Calculated properties

* Mn₃FeCo₂Ni₆ [#25]: hybrid DFT (HSE06) (remark: another spin order may be lower) total spin moment 21.59 μB/formula unit
* Zr₆Ge₂O [#128]: DFT (r2SCAN) total spin moment 0.00 μB/formula unit
* Ru₃Ga [#225]: DFT (LDA) (remark: another spin order may be lower) total spin moment 1.18 μB/formula unit
* La₂HfTiO₆ [#14]: DFT (r2SCAN) total spin moment 0.00 μB/formula unit
* K₁₆O₇(O₂) [#71]: DFT (r2SCAN) total spin moment 0.00 μB/formula unit
* Co₃Pt₃Ni₂ [#69]: HSEsol (remark: another spin order may be lower) total spin moment 9.54 μB/formula unit
* Zr₂Co₂Au [#71]: DFT-PBEsol total spin moment 0.31 μB/formula unit
* 1T-ZrSe₂ [#164]: r2SCAN+D4 total spin moment 0.00 μB/formula unit
* NaFe2VS4 [Cm]: r2SCAN+rVV10 total spin moment 0.00 μB/formula unit
* Li₂CuFeO₄ [#13]: r2SCAN+U total spin moment 0.00 μB/formula unit
* ThNiBN [#129]: DFT (r2SCAN) total spin moment 0.00 μB/formula unit
* Pt₇Te₆ [#166]: r2SCAN+D4 total spin moment 0.00 μB/formula unit
* MnCo₂Al₂Ga₂ [#42]: DFT-PBEsol (remark: another spin order may be lower) total spin moment 1.56 μB/formula unit
* ErTi3N4 [P63/mmc]: hybrid DFT (HSE06) (remark: another spin order may be lower) total spin moment 2.47 μB/formula unit
* In₃UI₇ [#1]: r2SCAN+U total spin moment 2.00 μB/formula unit
* Ti₃W₂B₁₀ [#166]: DFT-PBE total spin moment 0.00 μB/formula unit